| Compound | Symmetry | Theory | Remark | Result |
|---|---|---|---|---|
| Er3FeSi3 | C2/m | r2SCAN | - | elastic constant C44 84.8 GPa; elastic constant C55 57.9 GPa; elastic constant C66 78.6 GPa; elastic constant C15 -7.0 GPa; elastic constant C25 0.0 GPa; elastic constant C35 2.0 GPa |
| Sc2Ru5InB2 | P4/mbm, no. 127 | r2SCAN | elastically unstable | elastic constant C11 199 GPa; elastic constant C12 274 GPa; elastic constant C13 139 GPa; elastic constant C33 375 GPa; elastic constant C44 103 GPa; elastic constant C66 85.0 GPa |
| Ru5Al4Si | P4/mmm, no. 123 | r2SCAN | - | K_0 233 GPa |
| SrRuSn4 | I4/mcm, no. 140 | r2SCAN | - | 450 nm reflectance 43 %; 550 nm reflectance 36 %; 633 nm reflectance 39 %; 650 nm reflectance 40 % |